Calculated properties

Task: estimate the r²SCAN result for SrCu₂Ga [P6₃/mmc].
Answer: unscreened free-carrier plasma energy ħω_p 5.74 eV, lowest bare plasma energy over all polarisations 2.52 eV, ħω of the lowest plasmon 3.25 eV, transparency bandwidth above the plasmon resonance 0.00 eV, negative of the ratio of the real to the imaginary part of the permittivity at 633 nm 0.82 and fraction of incident sunlight absorbed by an opaque specimen 34 %

Task: estimate the r²SCAN result for Pd5TlSb [P4/mmm].
Answer: unscreened free-carrier plasma energy ħω_p 3.23 eV, lowest bare plasma energy over all polarisations 3.04 eV, negative of the ratio of the real to the imaginary part of the permittivity at 633 nm 0.63, fraction of incident sunlight absorbed by an opaque specimen 34 %, luminous transmittance T_lum for a 10 nm thin film 23 % and energy width ΔE of the hyperbolic window 0.00 eV